Simulation summary

With r2SCAN+U, we obtain for BaVO(H2PO4)(PO4)·H2O in P2_1/c, no. 14 a volume magnetization μ0M of 0.060 T. Calculations on C5H7ClN2NiO4 in Pna2_1, no. 33 with r2SCAN+rVV10 yield a volume magnetization μ0M of 0.056 T. With r2SCAN meta-GGA, we obtain for ZrCoIrSn in F-43m a volume magnetization μ0M of 0.35 T and a degree of spin polarisation at the Fermi energy of 100 %. Calculations on Al3PtY4 in Pmm2, no. 25 with r2SCAN meta-GGA yield a volume magnetization μ0M of 0.024 T and a degree of spin polarisation at the Fermi energy of 3 %. With r2SCAN meta-GGA, we obtain for Li4RhZrO6 in C2 a volume magnetization μ0M of 0.10 T. Calculations on Np6O12Pu in P-1, no. 2 with r2SCAN+U yield a volume magnetization μ0M of 1.03 T and a degree of spin polarisation at the Fermi energy of 100 %. As measured, GaMn3 (D0_19, P63/mmc) has a saturation magnetisation of 0.0591 T (300 K, sputtered film on Ru (0001)). With r2SCAN meta-GGA, we obtain for hexagonal GaMn3 a volume magnetization μ0M of 0.77 T and a degree of spin polarisation at the Fermi energy of -5 %. With r2SCAN meta-GGA, we obtain for Cu6MnTaTe8 in F-43m, no. 216 a volume magnetization μ0M of 0.00 T and an abs(P(EF)) of 0.00 %.